DFT results

Q: What does r2SCAN+rVV10 give for amorphous Si0.95Al0.05O1.05N0.617 (remark: a learned potential made the glass)?
A: The Cahill-Pohl minimum thermal conductivity at 300 K is 1.3 W/(m K), the Cahill-Pohl minimum thermal conductivity at high temperature is 1.6 W/(m K), the longitudinal speed of sound is 7.36 km/s and the transverse speed of sound is 4.34 km/s.

Q: What does r2SCAN+rVV10 give for amorphous B38C31N20H11 (3.148 g/cm3) (remark: a learned potential made the glass; the glass is under strong stress)?
A: The Cahill-Pohl minimum thermal conductivity at 300 K is 2.0 W/(m K), the Cahill-Pohl minimum thermal conductivity at high temperature is 5.6 W/(m K), the longitudinal speed of sound is 15.0 km/s and the transverse speed of sound is 8.64 km/s.

Task: estimate the r2SCAN+rVV10 result for amorphous Si75Y25 oxynitride with 40% N (remark: a learned potential made the glass).
Answer: Cahill-Pohl minimum thermal conductivity at 300 K 1.2 W/(m K), Cahill-Pohl minimum thermal conductivity at high temperature 1.4 W/(m K), longitudinal speed of sound 6.71 km/s and transverse speed of sound 3.69 km/s

Q: What does r2SCAN+rVV10 give for amorphous 63.9SiO2·23.1B2O3·12.9P2O5 (remark: a learned potential made the glass)?
A: The Cahill-Pohl minimum thermal conductivity at 300 K is 0.93 W/(m K), the Cahill-Pohl minimum thermal conductivity at high temperature is 1.0 W/(m K), the longitudinal speed of sound is 5.07 km/s and the transverse speed of sound is 2.91 km/s.

Task: estimate the r2SCAN+rVV10 result for amorphous 63SiO2·25GeO2·12ZrO2 (remark: a learned potential made the glass; the cells have voids).
Answer: Cahill-Pohl minimum thermal conductivity at 300 K 0.90 W/(m K), Cahill-Pohl minimum thermal conductivity at high temperature 1.0 W/(m K), longitudinal speed of sound 5.07 km/s and transverse speed of sound 2.95 km/s

Task: estimate the r2SCAN+rVV10 result for amorphous 92TiO2·8HfO2 (remark: a learned potential made the glass).
Answer: Cahill-Pohl minimum thermal conductivity at 300 K 1.2 W/(m K), Cahill-Pohl minimum thermal conductivity at high temperature 1.4 W/(m K), longitudinal speed of sound 6.26 km/s and transverse speed of sound 3.19 km/s

Q: What does r2SCAN+rVV10 give for amorphous 36.1Al2O3·63.9ZrO2 (remark: a learned potential made the glass)?
A: The Cahill-Pohl minimum thermal conductivity at 300 K is 1.3 W/(m K), the Cahill-Pohl minimum thermal conductivity at high temperature is 1.6 W/(m K), the longitudinal speed of sound is 6.95 km/s and the transverse speed of sound is 3.66 km/s.

Task: estimate the r2SCAN+rVV10 result for amorphous Hf72Si28 oxynitride with 50% N (remark: a learned potential made the glass).
Answer: Cahill-Pohl minimum thermal conductivity at 300 K 0.96 W/(m K), Cahill-Pohl minimum thermal conductivity at high temperature 1.1 W/(m K), longitudinal speed of sound 5.04 km/s and transverse speed of sound 2.69 km/s